First-principles data

HoKP4O12 (C2/c, No. 15) by r2SCAN → compression modulus 40 GPa